{"formula": "Ba2Ni2Cu", "sg": "Immm, orthorhombic", "xc": "r2SCAN meta-GGA", "colour CIELAB (L*)": 76, "colour CIELAB (a*)": 1, "colour CIELAB (b*)": 0.00, "colour CIELAB (C*)": 1}
{"formula": "PdAl3", "sg": "Pnma, orthorhombic", "xc": "r2SCAN meta-GGA", "colour CIELAB (L*)": 81, "colour CIELAB (a*)": 0.00, "colour CIELAB (b*)": -2, "colour CIELAB (C*)": 2}
{"formula": "MgZr2Sn", "sg": "P4/mmm, tetragonal", "xc": "r2SCAN meta-GGA", "colour CIELAB (L*)": 74, "colour CIELAB (a*)": -1, "colour CIELAB (b*)": -1, "colour CIELAB (C*)": 1}
{"formula": "ScTa6Sn6", "sg": "P6/mmm, hexagonal", "xc": "r2SCAN meta-GGA", "colour CIELAB (L*)": 76, "colour CIELAB (a*)": 2, "colour CIELAB (b*)": 3, "colour CIELAB (C*)": 3}
{"formula": "Ta2Ru3Ga", "sg": "P4/mmm, tetragonal", "xc": "r2SCAN meta-GGA", "colour CIELAB (L*)": 77, "colour CIELAB (a*)": -1, "colour CIELAB (b*)": -1, "colour CIELAB (C*)": 2}
{"formula": "Y3Ni6Ga2", "sg": "Im-3m, cubic", "xc": "r2SCAN meta-GGA", "colour CIELAB (L*)": 84, "colour CIELAB (a*)": -3, "colour CIELAB (b*)": 13, "colour CIELAB (C*)": 13}
{"formula": "Zr4GaC2", "sg": "Cmcm, orthorhombic", "xc": "r2SCAN meta-GGA", "colour CIELAB (L*)": 71, "colour CIELAB (a*)": 0.00, "colour CIELAB (b*)": -2, "colour CIELAB (C*)": 2}
{"formula": "Pt5Au3", "sg": "Cmmm", "xc": "r2SCAN meta-GGA", "colour CIELAB (L*)": 87, "colour CIELAB (a*)": -1, "colour CIELAB (b*)": 7, "colour CIELAB (C*)": 7}
{"formula": "La2Rh4P3", "sg": "I-4m2, tetragonal", "xc": "r2SCAN meta-GGA", "colour CIELAB (L*)": 73, "colour CIELAB (a*)": 0.00, "colour CIELAB (b*)": -2, "colour CIELAB (C*)": 2}
{"formula": "Ir2CuZn", "sg": "C2/m, monoclinic", "xc": "r2SCAN meta-GGA", "colour CIELAB (L*)": 83, "colour CIELAB (a*)": 1, "colour CIELAB (b*)": 2, "colour CIELAB (C*)": 3}
{"formula": "BaPt2Ga", "sg": "P63/mmc, hexagonal", "xc": "r2SCAN meta-GGA", "colour CIELAB (L*)": 76, "colour CIELAB (a*)": -3, "colour CIELAB (b*)": 11, "colour CIELAB (C*)": 11}
{"formula": "Ni2Pt3Au", "sg": "P4/mmm", "xc": "r2SCAN meta-GGA", "colour CIELAB (L*)": 85, "colour CIELAB (a*)": 0.00, "colour CIELAB (b*)": 2, "colour CIELAB (C*)": 2}
{"formula": "CaYAuGa", "sg": "P4mm, tetragonal", "xc": "r2SCAN meta-GGA", "colour CIELAB (L*)": 81, "colour CIELAB (a*)": 0.00, "colour CIELAB (b*)": 9, "colour CIELAB (C*)": 9}
{"formula": "ScAgAuIn", "sg": "F-43m", "xc": "r2SCAN meta-GGA", "colour CIELAB (L*)": 78, "colour CIELAB (a*)": 3, "colour CIELAB (b*)": 7, "colour CIELAB (C*)": 8}
{"formula": "Sr2Mg5Zn4", "sg": "C2/m, monoclinic", "xc": "r2SCAN meta-GGA", "colour CIELAB (L*)": 87, "colour CIELAB (a*)": 0.00, "colour CIELAB (b*)": 4, "colour CIELAB (C*)": 4}
{"formula": "Sr2Pd4BiSb3", "sg": "P-4m2, tetragonal", "xc": "r2SCAN meta-GGA", "colour CIELAB (L*)": 76, "colour CIELAB (a*)": 6, "colour CIELAB (b*)": 33, "colour CIELAB (C*)": 33}